| crystal | space group | method | remark | result |
|---|---|---|---|---|
| SrZnF4 | Cmcm | DFT (r2SCAN) | - | unit cell volume 339.0 Å³; number of formula units Z 4 |
| MgBe3O4 | P3m1 | DFT-PBEsol | - | unit cell volume 65.20 Å³; number of formula units Z 1; volume per atom 8.151 Å³ |
| MgPbSe2 | Pmn21 | DFT (r2SCAN) | - | unit cell volume 217.6 Å³; number of atoms in the cell 8 |
| CaLa2SnN | P4/mmm | SCAN+rVV10 | - | unit cell volume 126.5 Å³; number of formula units Z 1 |
| ordered CsCuSe0.5S0.5 | Amm2 | r2SCAN+rVV10 | - | unit cell volume 408.8 Å³; number of atoms in the cell 12 |
| 1T-SnSSe | - | PET-OMat-S+D3(BJ) (machine-learned potential) | - | unit cell volume (Z = 1) 72.67 Å³ |
| NbMo2Si6 | C222 | DFT-PBEsol | - | unit cell volume (Z = 2) 244.6 Å³ |
| YOI | P4/nmm | optB88-vdW | - | unit cell volume (6 atoms) 143.8 Å³ |
| Sr2AlNbO6 | I4/m | MACE-MPA-0 (machine-learned potential) | - | unit cell volume 244.0 Å³; number of formula units Z 2; volume per atom 12.20 Å³ |
| HfSiGe2O8 | Cmmm | DFT-PBEsol | - | unit cell volume 234.0 Å³; number of atoms in the cell 24 |
| GdNiO3 | Pnma | DFT (r2SCAN) | - | unit cell volume 214.6 Å³; number of formula units Z 4; volume per atom 10.73 Å³ |
| SnSi7GeC | Cm | MACE-MPA-0 (machine-learned potential) | - | unit cell volume (20 atoms) 394.1 Å³ |
| Ni2CoAl4 | R-3m | MACE-MPA-0 (machine-learned potential) | doubtful: it relaxed to a cell whose proportions differ from the given one's by over 8% | unit cell volume (hexagonal axes, 21 atoms) 309.4 Å³ |
| KMgCoH6 | P312 | DFT (r2SCAN) | - | unit cell volume (Z = 1) 103.9 Å³; volume per atom 11.54 Å³ |
| MnFe3O2(PO4)2 | P-1 | r2SCAN+U | - | unit cell volume (16 atoms) 181.6 Å³; volume per atom 11.35 Å³ |
| InAl3BSb5 | R3m | PET-OMat-S (machine-learned potential) | - | unit cell volume (hexagonal axes, Z = 3) 871.5 Å³ |
| PtCoNi2Si4 | Pm | revPBE | - | unit cell volume (Z = 1) 104.9 Å³ |
| CdI2-type SiS2 | P-3m1 | PET-OMAD-S+D3(BJ) (machine-learned potential) | - | unit cell volume (Z = 1) 50.25 Å³ |
| Na3Ba9Pd2 | P-3m1 | DFT (r2SCAN) | - | unit cell volume (Z = 1) 756.7 Å³; volume per atom 54.05 Å³ |
| BaIrAgH6 | F-43m | DFT-PBEsol | - | unit cell volume 419.0 Å³; number of atoms in the cell 36 |
| MgRh2Ga | Fm-3m | DFT (r2SCAN) | - | unit cell volume 221.9 Å³; number of formula units Z 4 |
| colquiriite-type LiSrAlF6 | - | r2SCANh | - | unit cell volume (Z = 2) 227.0 Å³ |
| Ga4Al5BiSb6As2 | P1 | r2SCANh | - | unit cell volume (18 atoms) 498.6 Å³; volume per atom 27.70 Å³ |
| K2Mn(SO4)2·2H2O | P-1 | r2SCAN0 | - | unit cell volume (Z = 2) 445.4 Å³; volume per atom 11.72 Å³ |
| (SBrF2)(BF4) | P21/m | r2SCAN+D4 | - | unit cell volume (18 atoms) 276.8 Å³ |
| MgZn2S3 | Cc | DFT (r2SCAN) | - | unit cell volume 493.2 Å³; number of atoms in the cell 24; volume per atom 20.55 Å³ |
| Pd2Au3Ag | C2/m | DFT (r2SCAN) | - | unit cell volume (12 atoms) 199.1 Å³ |
| Bi3AuS5 | C2/m | r2SCAN+rVV10 | - | unit cell volume 902.9 Å³; number of atoms in the cell 36 |
| Sc5HfMn4 | P4/mmm | DFT (r2SCAN) | - | unit cell volume (10 atoms) 202.9 Å³ |
| TiPtNiZn | F222 | DFT-PBEsol | - | unit cell volume (16 atoms) 212.9 Å³; volume per atom 13.31 Å³ |
| Sc3Rh2PdGa3 | P-62m | PET-OMat-S (machine-learned potential) | - | unit cell volume (9 atoms) 154.6 Å³ |
| LiHf2N3 | P-3m1 | PET-OMAD-S (machine-learned potential) | - | unit cell volume 67.58 Å³; number of formula units Z 1 |